Calculated properties

rhombohedral PtTe in R-3m, -0.8% equibiaxial strain in (0001)
functional: rVV10
minimum optical phonon frequency ω_min at the Γ point (imaginary modes negative): 81.10 cm-1

monoclinic Ni6Sc4TiV in C2/m
functional: PET-OMAD-S (machine-learned potential)
minimum optical phonon frequency ω_min at the Γ point (imaginary modes negative): 42.40 cm-1